## HfS2 (space group R-3m)
r2SCAN results
density: 5.15 g/cm³
energy above competing phases: 10 meV/atom
cohesive energy: 5.88 eV/atom
lab value: HfS2 (hexagonal, P-3m1): density = 6.03 g/cm³ (theoretical density)

## monoclinic WMo(PO<sub>4</sub>)<sub>2</sub> (space group Cm)
r2SCAN results
density: 5.89 g/cm³
energy above competing phases: 143 meV/atom
cohesive energy: 5.64 eV/atom

## orthorhombic TlCaI<sub>3</sub> (space group Cmcm)
r2SCAN+rVV10 results
density: 5.33 g/cm³
energy above competing phases: -2 meV/atom
cohesive energy: 3.19 eV/atom

## orthorhombic Sc<sub>3</sub>Co<sub>2</sub>ZnC<sub>3</sub> (space group Cccm)
r2SCAN results
density: 4.89 g/cm³
cohesive energy: 5.41 eV/atom
states at Fermi level: 0.35 per eV per atom

## elpasolite (K<sub>2</sub>NaAlF<sub>6</sub>)
r2SCAN results
density: 3.05 g/cm³
energy above competing phases: -47 meV/atom
cohesive energy: 4.64 eV/atom
lab value: density = 2.99 g/cm³ (elpasolite, measured specific gravity)

## cubic Li3Bi (space group Fm-3m)
r2SCAN+rVV10 results
density: 5.13 g/cm³
energy above competing phases: -66 meV/atom
cohesive energy: 2.47 eV/atom
lab value: density = 5.03 g/cm³ (cubic, X-ray)

## hexagonal UPtAs (space group P6<sub>3</sub>/mmc)
r2SCAN results
density: 13.36 g/cm³
energy above competing phases: -7 meV/atom
cohesive energy: 5.67 eV/atom
states at Fermi level: 0.53 per eV per atom

## monoclinic NaTlCr<sub>2</sub>O<sub>4</sub> (space group C2/m)
PBE results
density: 6.60 g/cm³
energy above competing phases: 173 meV/atom
cohesive energy: 4.52 eV/atom

## Cs2WO4 (space group Fd-3m)
r2SCAN results
density: 5.38 g/cm³
energy above competing phases: 81 meV/atom
cohesive energy: 5.25 eV/atom

## orthorhombic Au<sub>4</sub>PbSb<sub>3</sub> (space group Imm2)
r2SCAN results
density: 11.69 g/cm³
energy above competing phases: 27 meV/atom
cohesive energy: 3.05 eV/atom
states at Fermi level: 0.31 per eV per atom

## triclinic Zn(OH)<sub>2</sub>·3H<sub>2</sub>O (space group P1)
r2SCAN+rVV10 results
density: 2.53 g/cm³
energy above competing phases: 25 meV/atom
cohesive energy: 3.60 eV/atom

## BaHgZn (space group Pnma)
r2SCAN results
density: 7.87 g/cm³
energy above competing phases: 60 meV/atom
cohesive energy: 1.72 eV/atom
states at Fermi level: 0.46 per eV per atom

## Mg2SiO4 (space group Fddd)
r2SCAN results
density: 3.21 g/cm³
energy above competing phases: 96 meV/atom
cohesive energy: 5.76 eV/atom
lab value: Mg2SiO4 (forsterite, Pnma): density = 3.2 g/cm³ (specific gravity)

## CsBa2InPa2O9 (space group Amm2)
r2SCAN results
density: 7.49 g/cm³
energy above competing phases: 18 meV/atom
cohesive energy: 6.21 eV/atom

## tetragonal MgCdTe<sub>2</sub> (space group P-4m2)
r2SCAN+rVV10 results
density: 4.79 g/cm³
cohesive energy: 2.81 eV/atom

## orthorhombic NiBeB (space group Cmcm)
PBE results
density: 5.34 g/cm³
energy above competing phases: 141 meV/atom
cohesive energy: 5.08 eV/atom
states at Fermi level: 0.22 per eV per atom

## rhombohedral Li<sub>3</sub>IrAl<sub>4</sub> (space group R3m)
r2SCAN results
density: 4.60 g/cm³
cohesive energy: 3.75 eV/atom
states at Fermi level: 0.256 per eV per atom

## orthorhombic Ba<sub>2</sub>BiInSe<sub>5</sub> (space group Cmc2<sub>1</sub>)
r2SCAN+rVV10 results
density: 6.04 g/cm³
energy above competing phases: -24 meV/atom
cohesive energy: 4.03 eV/atom
lab value: density = 6.049 g/cm³ (single crystal, 293 K, X-ray density, single-crystal X-ray diffraction)

## Ba2BeP2 (space group Ibam)
r2SCAN results
density: 4.27 g/cm³
energy above competing phases: -13 meV/atom
cohesive energy: 3.99 eV/atom

## triclinic Ca<sub>3</sub>Rh<sub>4</sub>CdIn<sub>2</sub> (space group P-1), ISPIN = 1
r2SCAN results
density: 6.77 g/cm³
cohesive energy: 3.84 eV/atom
states at Fermi level: 0.42 per eV per atom

## monoclinic AlRh<sub>5</sub>V<sub>6</sub>O<sub>24</sub> (space group C2/m)
LDA results
density: 5.00 g/cm³

## 3R-Y<sub>2</sub>Ni<sub>7</sub>
r2SCAN results
density: 7.86 g/cm³
energy above competing phases: -5 meV/atom
cohesive energy: 4.87 eV/atom
states at Fermi level: 0.76 per eV per atom

## tetragonal Pb<sub>4</sub>CdTe<sub>5</sub> (space group I4/m)
r2SCAN+rVV10 results
density: 7.98 g/cm³
energy above competing phases: 34 meV/atom
cohesive energy: 3.09 eV/atom

## monoclinic CsRbBr<sub>5</sub>Cl (space group P2<sub>1</sub>/m), ISPIN = 1
r2SCAN+rVV10 results
density: 3.90 g/cm³
cohesive energy: 2.44 eV/atom